r2SCAN meta-GGA gives B1 Nb1 O4 (I41/amd) a theoretical bandgap energy of 3.2 eV. DFT (PBEsol) gives Ru4GeSi3 (R3) a theoretical bandgap energy of 0.2 eV. HSE06 hybrid DFT predicts that Hg2 Li2 Te3 (Imm2) has a theoretical bandgap energy of 0.8 eV. r²SCAN+rVV10 predicts that Hg1 Po1 (P3121) has a theoretical bandgap energy of 0.3 eV. DD-r²SCANH with spin-orbit coupling predicts that Sr2CdZn3P4 (Pm) has a theoretical bandgap energy of 1.6 eV. vdW-DF-C09 predicts that Pt2Si (I4/mmm) (+1.5% uniaxial strain along [100]) has a theoretical bandgap energy of 0.0 eV. HSE06 hybrid DFT gives Ac3 P1 Se5 Th1 (Pmn21) a theoretical bandgap energy of 1.1 eV. G0W0 with spin-orbit coupling predicts that Hg2 S4 Sn1 (I-4) has a theoretical bandgap energy of 1.8 eV. HSEsol gives the (11-20) surface of HgZnS2 (P3m1) (5.9 Å film) a theoretical bandgap energy of 2.8 eV. HSE06@PBE gives alpha-Li2O a theoretical bandgap energy of 6.7 eV. In experiments on it, the band gap is 8.0 eV (single crystal). DFT (PBE) predicts that Bi1 Cs1 O6 Sn2 (P4/mmm) has a theoretical bandgap energy of 0.8 eV. HSE06 hybrid DFT predicts that CrV2SbO8 (C2/m) has a theoretical bandgap energy of 2.3 eV. LAK gives diamond-cubic Ge (Fd-3m) (+1.5% equibiaxial strain in (001)) a theoretical bandgap energy of 0.0 eV. HSE06 hybrid DFT gives Li2 O7 V3 (P1) a theoretical bandgap energy of 2.8 eV. DFT-LDA gives a nanosheet of Cl3 Sc1 (lattice parameters set to FeCl3 values) a theoretical bandgap energy of 3.5 eV. HSE06 hybrid DFT gives Er1 O6 Sc3 (R3) (remark: 4f levels left out) a theoretical bandgap energy of 6.2 eV.